Computed values

compound, space group, system, method, result
tetragonal Au2AgGa, I4/mmm, at the lattice parameters of Pt2AgGa, MS2, electronic DOS in a window of about ±0.2 eV centered on the Fermi energy 0.299 states/eV per atom
Rb3W2Cl9, P63/mmc, "(10-11) surface, ending in Cl over Rb, from the bulk band edges", HSE06, E_vac − E_CBM 2.24 eV